DFT results

Formula	Space group	Case	Method	Remark	Result	experiment
Mn₃GaB	Pm-3m	-	r2SCAN	-	mean atomic volume 13 Å3/atom	-
orthorhombic MgSiN₂	Pna2₁	P on the Si site (P_{Si})	r²SCAN with HSE06 band edges	-	number of singly occupied orbitals in the +1 charge state 0.00; number of singly occupied orbitals in the 0 charge state 1; number of singly occupied orbitals in the -1 charge state 0.00	-
KTlHfTe₃	P2₁/m	-	r²SCAN+rVV10	-	E_hull 0.0 meV/atom; atomisation energy per atom 3.84 eV atom⁻¹; D_calc 6.64 g/cc; spin-orbit-corrected formation energy per atom -0.903 eV atom⁻¹	-
Pt₃Cu₄Au₂	C2/m	-	r2SCAN	-	bare conduction-electron plasma energy E_p 5.04 eV; minimum principal-axis bare plasma energy ħω_p,min 4.65 eV; plasmonic figure of merit −ε′/ε″ at 633 nm 0.54; solar absorptance of an opaque sample 33 %; daylight transmittance of a 10 nm film 25 %; hyperbolic bandwidth 0.00 eV	-
Sn₄S₅	I4/m	-	MACE-MPA-0 (machine-learned potential)	-	lowest zone-center optical phonon frequency (negative if imaginary) 59.78 cm⁻¹	-
orthorhombic SrSi₆N₈(100)/wurtz-stannite AgCd₂GaS₄(100) interface	-	-	r²SCAN+rVV10 with HSE06 band edges	-	valence band offset E_v(SrSi₆N₈) − E_v(AgCd₂GaS₄) -0.79 eV; conduction band offset E_c(SrSi₆N₈) − E_c(AgCd₂GaS₄) 1.43 eV	-
Pd₆AlSn₂	P-62m	-	r2SCAN	-	5p-projected electron count per Sn site in the occupied bands 2.6; centroid of the occupied Sn 5p PDOS (E_F = 0) -3.72 eV	-
RaMg₂S₂O	Immm	-	LDA	doubtful	CBM effective mass 0.26 m_0	-
Ti2Se3	P21/m	-	r2SCAN	-	bare plasma frequency ω_pl 1.00 eV; RMS Fermi velocity 1.40 ×10⁵ m/s; product of resistivity and mean free path 76.8 ×10⁻¹⁶ Ω m²; minimum plasma energy ħω_p 0.39 eV; largest intraband plasma frequency 1.42 eV; ρλ product along the best axis 40.9 ×10⁻¹⁶ Ω m²	-
Y₆Ni₂Sb	Immm	-	r2SCAN	-	DOS(E_F) 0.83 per eV per atom	-
Nb₂CrMn₅B₂	P4/mbm	-	r2SCAN	-	product of resistivity and electron mean free path along the least favourable axis 34.3 ×10⁻¹⁶ Ω m²; transport spin polarisation 41 %	-
VSbS₄	C2/m	-	r²SCAN+rVV10	-	3d-projected electron count per V site in the occupied bands 3.6; centroid of the occupied V 3d PDOS (E_VBM = 0) -1.78 eV; 5s-projected electron count per Sb site in the occupied bands 1.5; centroid of the occupied Sb 5s PDOS (E_VBM = 0) -10.02 eV; 5p-projected electron count per Sb site in the occupied bands 2.4; 3p-projected electron count per S site in the occupied bands 4.6	-
Cu₄BiP₁₀	R3m	-	r2SCAN	-	rigidity modulus 52.3 GPa; Young's modulus of elasticity 131 GPa; Poisson's ratio ν 0.25; D_calc 4.66 g/cc; bulk modulus 86.3 GPa; universal anisotropy index A^U 0.72	-
CsSrMnCl6	C2	-	r²SCAN+U+rVV10	-	saturation magnetic polarisation J_s 0.15 T	-
CO₂	Pna2₁	-	HSE06+BSE	-	E_b^exc of the direct-exciton ground state 1.691 eV; lowest bright exciton energy 8.668 eV; n(589 nm) with excitonic effects 1.813	CO2 (solid, Pa-3): refractive index = 1.41 (at 589 nm)
Cd₅Cu	Pmmm	-	HSE06	-	lowest zone-center optical phonon frequency (negative if imaginary) 32.82 cm⁻¹	-